DFT results

Q: What does r2SCAN give for Ta2WCN2 [Pm]?
A: The average nearest-neighbor distance at the 6-coordinate W site is 2.144 Å.